First-principles data

P-3m1 Ti2O(01-11) on Fm-3m Cu(111), fit 4; r2SCAN+rVV10; work of separation 2.99 J/m²; shortest distance across 2.55 Å; contact potential -1.32 eV
tetragonal BaTe₃(001)/tetragonal Ba₂ZnN₂(001); r2SCAN+rVV10; work of separation 0.85 J/m²; shortest distance across 2.12 Å; interface dipole 3.00 eV
vacancy-ordered double perovskite Cs₂ZrCl₆(110)/cubic AlAs(110); r2SCAN+rVV10; work of separation 0.157 J/m²; shortest distance across 2.44 Å; interface dipole -0.868 eV
Fm-3m CdF2(111) on I41/amd HfSiO4(100); r2SCAN+rVV10; work of separation 1.43 J/m²; shortest distance across 2.04 Å; interface dipole -0.374 eV
orthorhombic PtGe₂(010)/orthorhombic CsPbBr₃(010); r2SCAN+rVV10 (remark: this method failed a lab check: work of separation); work of separation 0.62 J/m²
orthorhombic Ca₃VN₃(100)/monoclinic TaON(100); r2SCAN+rVV10; work of separation 1.72 J/m²; shortest distance across 2.02 Å; interface dipole -3.04 eV
P42/mnm ZnSb2O6(100) on I4/mmm Ba2ZnN2(001); r2SCAN+rVV10; work of separation 1.32 J/m²; shortest distance across 2.54 Å; interface dipole 4.76 eV
interface between Sb(0001) and ZrO2-ended BaZrO₃(001) (cubic perovskite structure); r2SCAN+rVV10 (remark: this method failed a lab check: a work of adhesion's change between two substrates); work of separation 0.40 J/m²; work of adhesion (at most twice the metal's surface energy) 0.40 J/m²
trigonal Sb₂Te(0001)/orthorhombic Y₃Ge₅(010); r2SCAN+rVV10; work of separation 0.82 J/m²; shortest distance across 2.65 Å; contact potential 0.72 eV
tetragonal Sm₂O₂Te(101)/TiO₂(110) (P4₂/mnm); r2SCAN+rVV10; work of separation 0.988 J/m²; shortest distance across 2.36 Å; interface dipole -2.10 eV
hexagonal ZnS(10-10)/tetragonal Bi₂O₂Se(101); r2SCAN+rVV10; work of separation 0.62 J/m²; shortest distance across 2.42 Å; interface dipole 0.99 eV
Fm-3m HoTe(100) on Pm-3m BaZrO3(100), fit 2; r2SCAN+rVV10 (remark: this method failed a lab check: work of separation); work of separation 0.577 J/m²